Computed values

Within hybrid DFT (HSE06), LaC6N9 in Cmcm, #63 is found to have a calculated band gap E_g of 5.02 eV.
CoLa4Si in P-1, #2 was studied in DFT (r2SCAN), where its Fermi-level DOS projected onto La 5d orbitals (per eV per La atom) equals 0.73, its Fermi-level DOS projected onto La 4f orbitals (per eV per La atom) equals 0.074, its Fermi-level DOS projected onto Co 3d orbitals (per eV per Co atom) equals 0.65 and its Fermi-level DOS projected onto Si 3p orbitals (per eV per Si atom) equals 0.24.
Within rMS-RPBEl, Cd7Se3Te4 in R3m (remark: doubtful: it includes the strain energy of another functional's geometry) is found to have a ΔH_f of -0.48 eV atom⁻¹.
PtMnBa2O6 in P-3m1, #164 was studied in r²SCAN+U, where its elastic stiffness C11 equals 150 GPa, its elastic stiffness C12 equals 55.2 GPa, its elastic stiffness C13 equals 33.5 GPa, its elastic stiffness C33 equals 233 GPa, its elastic stiffness C44 equals -7.8 GPa and its elastic stiffness C14 equals 0.2 GPa.